Computed values

Within DFT (r2SCAN), GaZn2PN4 (I-4) (remark: signs depend on the cell's orientation) is found to have a r41^el of -0.74 pm/V, a r63^el of -0.73 pm/V, a r51^el of 0.12 pm/V and a r13^el of 0.12 pm/V.

Within r²SCAN and r²SCAN+rVV10, ordered In0.875Al0.125P (F-43m) (remark: signs depend on the cell's orientation) is found to have a r41^el of 2.59 pm/V.

Within DFT (r2SCAN), InZnF4 (P1) (remark: signs depend on the cell's orientation) is found to have a r61^el of 0.22 pm/V, a r21^el of 0.02 pm/V, a r13^el of 0.02 pm/V, a r11^el of 0.13 pm/V, a r41^el of -0.05 pm/V and a r33^el of -0.14 pm/V.